Calculated properties

Calculations on HfW3 [No. 123] with hybrid DFT (HSE06) yield a volume of the conventional unit cell (Z = 1) of 67.11 Å³ and a volume per atom of 16.78 Å³.
Calculations on Th2HgP2 [No. 129] with DFT (r2SCAN) yield a volume of the conventional unit cell of 249.9 Å³ and a number of formula units Z of 2.
Calculations on Ga4BNAs4 [No. 44] with PET-OMAD-S (machine-learned potential) yield a volume of the conventional unit cell (20 atoms) of 366.8 Å³.
Calculations on La2Al3Si [No. 25] with DFT (r2SCAN) yield a volume of the conventional unit cell of 146.3 Å³ and a number of atoms in the cell of 6.
With DFT-PBE, we obtain for NbSiC2 [No. 156] a volume of the conventional unit cell (8 atoms) of 98.88 Å³.
With r²SCAN+U+rVV10, we obtain for MnGa2I2Cl6 [No. 12] a volume of the conventional unit cell (22 atoms) of 655.2 Å³ and a volume per atom of 29.78 Å³.
With DFT (r2SCAN), we obtain for Rh3AgIn4 [No. 166] a volume of the conventional unit cell (hexagonal axes, 24 atoms) of 411.4 Å³ and a volume per atom of 17.14 Å³.
Calculations on Ni9H [I-4m2] with DFT (r2SCAN) yield a volume of the conventional unit cell (20 atoms) of 195.6 Å³.
Calculations on LiBr2 [No. 2] with DFT-PBEsol yield a volume of the conventional unit cell of 165.9 Å³ and a number of formula units Z of 2.
Calculations on Mg7In2 [No. 162] with DFT-PBEsol yield a volume of the conventional unit cell (Z = 1) of 203.9 Å³.
With DFT-PBEsol, we obtain for AgBiO2 [C2/m] a volume of the conventional unit cell (Z = 4) of 287.2 Å³.
With DFT (r2SCAN), we obtain for BeZnPb2P2As2 [P1] a volume of the conventional unit cell of 188.8 Å³ and a number of formula units Z of 1.
With PBE+U, we obtain for KNa2NiF5 [No. 127] a volume of the conventional unit cell of 259.7 Å³ and a number of formula units Z of 2.
With r²SCAN+rVV10, we obtain for AlSnN [No. 166] a volume of the conventional unit cell (hexagonal axes) of 317.0 Å³, a number of atoms in the cell of 18 and a volume per atom of 17.61 Å³.
Calculations on ZrTiAg [I4mm] with hybrid DFT (HSE06) yield a volume of the conventional unit cell (6 atoms) of 115.3 Å³ and a volume per atom of 19.21 Å³.
Calculations on NaInSn2 [No. 19] with r²SCANh yield a volume of the conventional unit cell (16 atoms) of 474.7 Å³ and a volume per atom of 29.67 Å³.
With PET-OMat-S (machine-learned potential), we obtain for Au2Cu2SnSb [No. 107] a volume of the conventional unit cell of 226.8 Å³ and a number of atoms in the cell of 12.
With DFT (r2SCAN), we obtain for GeSiCSn [No. 8] a volume of the conventional unit cell of 293.4 Å³ and a number of formula units Z of 4.
Calculations on Sn2Ge3SeTe4 [No. 44] with SOGGA yield a volume of the conventional unit cell of 530.0 Å³ and a number of formula units Z of 2.
With DFT (r2SCAN), we obtain for SrCu2GaAl2 [Cmcm] a volume of the conventional unit cell (24 atoms) of 435.6 Å³.
Calculations on kesterite BeCu2SnSe4 with DFT (LDA) yield a volume of the conventional unit cell of 328.0 Å³, a number of atoms in the cell of 16 and a volume per atom of 20.50 Å³.
With SG4, we obtain for RbMg2Hg2As3 [No. 47] a volume of the conventional unit cell (Z = 1) of 204.4 Å³.
With r²SCAN+U, we obtain for Fe2ScTiO6 [No. 146] a volume of the conventional unit cell (hexagonal axes) of 321.3 Å³ and a number of atoms in the cell of 30.
Calculations on Al2SeS [No. 160] with PET-OMAD-S+D3(BJ) (machine-learned potential) yield a volume of the conventional unit cell (hexagonal axes, 24 atoms) of 523.9 Å³.
Calculations on CsCl-type MnHg [No. 221] with DFT-PBEsol yield a volume of the conventional unit cell of 33.80 Å³ and a number of atoms in the cell of 2.
With r²SCAN+D4, we obtain for O3N2H6S [No. 146] a volume of the conventional unit cell (hexagonal axes, 36 atoms) of 360.7 Å³.
Calculations on TiMo4Cr3N8 [No. 156] with DFT (r2SCAN) yield a volume of the conventional unit cell of 148.6 Å³ and a number of formula units Z of 1.
Calculations on TaNbC2 [Cm] with PET-OMat-S (machine-learned potential) yield a volume of the conventional unit cell of 272.0 Å³, a number of formula units Z of 6 and a volume per atom of 11.33 Å³.
Calculations on TaTi3C4 [No. 12] with SevenNet-l3i5 (machine-learned potential) yield a volume of the conventional unit cell (Z = 2) of 167.7 Å³ and a volume per atom of 10.48 Å³.
Calculations on BeCdZn2P4 [Pc] with DFT (r2SCAN) yield a volume of the conventional unit cell (Z = 2) of 276.0 Å³.
Calculations on CsInH4 [No. 121] with r²SCAN+rVV10 yield a volume of the conventional unit cell (Z = 2) of 283.9 Å³.
Calculations on CuZnHgBS4 [No. 82] with DFT-PBEsol yield a volume of the conventional unit cell of 278.7 Å³ and a number of atoms in the cell of 16.